DFT results

## Ba<sub>2</sub>MgGa<sub>2</sub>P<sub>4</sub> (C2/m)
DFT (r2SCAN) results
highest phonon frequency: 385 cm-1
highest longitudinal phonon frequency at gamma: 385 cm-1
mean phonon frequency: 178 cm-1
Debye temperature of the mean phonon frequency: 342 K
widest phonon gap: 0 cm-1
zero point energy: 33.1 meV/atom

## La2NiO4 (I4/mmm)
GW (G₀W₀@r2SCAN) results
calculated least direct gap: 2.36 eV
calculated band gap with spin-orbit coupling: 2.01 eV
quasiparticle weight at valence top: 0.71
quasiparticle weight at conduction bottom: 0.81
experiment: band gap = 4.0 eV (K2NiF4 type)

## MoSe2 (P21/m), -1.2% biaxial strain in the (001) plane
r2SCAN+D3(BJ) results
volume: 21.0 Å³ per atom

## V6Mo3Ru (P21/m)
DFT (r2SCAN) results
mean Bader charge (V): 0.60 e
mean Bader charge (Mo): -0.72 e
mean Bader charge (Ru): -1.46 e

## cubic TiN(100) covered by orthorhombic ZrSi(010)
r2SCAN+rVV10 results
work of separation: 1.43 J/m²
shortest distance across: 1.89 Å
contact potential: 1.74 eV

## Ir2ZnAl (P42/mmc)
DFT (r2SCAN) results
formation energy: -0.68 eV per atom

## Ca<sub>4</sub>ZrTi<sub>3</sub>Si<sub>4</sub>O<sub>20</sub> (P-1)
DFT (r2SCAN) results
formation energy: -3.35 eV per atom

## Mg<sub>5</sub>Zn<sub>3</sub> (Cmmm)
DFT (r2SCAN) results
interband ε2 (0.5 eV): 117
interband ε2 (0.75 eV): 107
interband ε2 (1 eV): 50
interband ε2 (1.25 eV): 37
interband ε2 (1.5 eV): 33
interband ε2 (2 eV): 17